Crystal & Space group & Method & Result \\
\hline
Cr$_8$Hf$_2$NbTa & P$\bar{4}$m2 & DFT-PBEsol & volume of the conventional unit cell 166.5 Å³; number of atoms in the cell 12 \\
NbRu$_2$ & I4/mmm & DFT-PBEsol & volume of the conventional unit cell 89.17 Å³; number of formula units Z 2 \\
AgPtTi$_4$ & P4/mmm & DFT-r2SCAN & volume of the conventional unit cell (Z = 1) 99.56 Å³ \\
F$_6$Na$_2$Th & P$\bar{3}$ & DFT-r2SCAN & volume of the conventional unit cell (Z = 2) 240.3 Å³ \\